Computed values

## Ba4Zn (space group I4/mmm)
r2SCAN+rVV10 results
unit cell volume: 508.2 Å³
number of atoms in the cell: 10
volume per atom: 50.82 Å³

## Ga8BiAs7 (space group F-43m)
r2SCAN results
unit cell volume: 1523 Å³
number of atoms in the cell: 64

## scheelite-type VLuO4 (space group I41/a)
HSE06 results
unit cell volume (24 atoms): 272.9 Å³

## SrZrO3 (space group R3m)
r2SCAN+rVV10 results
unit cell volume (hexagonal axes): 213.0 Å³
number of formula units Z: 3

## CoPtRuMn (space group P4mm)
PBE results
remark: not the ground state
unit cell volume (4 atoms): 53.63 Å³

## ScNaRb2Cl6 (space group Fm-3m)
r2SCAN results
unit cell volume: 1110 Å³
number of atoms in the cell: 40

## GeTe3 (space group P4/mmm)
SCAN+rVV10 results
unit cell volume (4 atoms): 115.7 Å³
volume per atom: 28.94 Å³

## Pb2CaTe3 (space group I4/mmm)
optB88-vdW results
unit cell volume: 411.0 Å³
number of formula units Z: 2
volume per atom: 34.25 Å³